Calculated properties

Crystal & Space group & Case & Functional & Remark & Net magnetic moment [μB/atom] \\
\hline
Hg3Tl4Pb & Im-3m & - & r²SCAN & - & 0.00 \\
bismuth scandate (BiScO3) & R3c & - & HSE06 & - & 0.00 \\
Co2AlSi & Fm-3m & -0.8% biaxial strain in the (110) plane & PBEsol & - & 0.28 \\
full-Heusler VRu2Si & - & at 10 GPa & LAK & not the ground state & 0.25 \\